r2SCAN predicts that Y6C2N (C2/m) (-1.5% biaxial strain in the (010) plane) has an average volume per atom of 22 Å³ per atom.
MS2 gives AlB2N2P (I-4m2) (+3% uniaxial strain along [001]) an average volume per atom of 9 Å³ per atom.
r²SCAN+rVV10 gives Nd4RhBr5 (C2/m) an average volume per atom of 32 Å³ per atom.
PBEsol gives Na2HgSiS3Se (Cm) an average volume per atom of 23 Å³ per atom.